Calculated properties

Q: What does r2SCAN+rVV10 give for KNbS4Tl2 in Pmn2_1?
A: The n(S 3p) per atom summed over filled states is 4.6 and the barycentre of the filled part of the S 3p band referenced to the valence band edge E_v is -1.93 eV.

Task: estimate the r2SCAN+rVV10 result for C18H11ClN3O4Re in P-1.
Answer: n(Re 5d) per atom summed over filled states 5.8, barycentre of the filled part of the Re 5d band referenced to the valence band edge E_v -2.06 eV, n(C 2p) per atom summed over filled states 2.6, barycentre of the filled part of the C 2p band referenced to the valence band edge E_v -5.14 eV, n(O 2p) per atom summed over filled states 4.5 and barycentre of the filled part of the O 2p band referenced to the valence band edge E_v -5.42 eV

Q: What does r2SCAN+rVV10 give for C4H6NO5Rh in P2_1/c?
A: The n(N 2p) per atom summed over filled states is 2.8, the barycentre of the filled part of the N 2p band referenced to the valence band edge E_v is -7.09 eV, the n(H 1s) per atom summed over filled states is 0.6, the barycentre of the filled part of the H 1s band referenced to the valence band edge E_v is -5.67 eV, the n(Rh 4d) per atom summed over filled states is 7.5 and the barycentre of the filled part of the Rh 4d band referenced to the valence band edge E_v is -2.53 eV.

Task: estimate the r2SCAN+rVV10 result for C3H16N2O8P2 in C2/c.
Answer: n(C 2p) per atom summed over filled states 3.0, barycentre of the filled part of the C 2p band referenced to the valence band edge E_v -4.21 eV, n(H 1s) per atom summed over filled states 0.5, barycentre of the filled part of the H 1s band referenced to the valence band edge E_v -5.73 eV, n(P 3p) per atom summed over filled states 1.1 and barycentre of the filled part of the P 3p band referenced to the valence band edge E_v -4.96 eV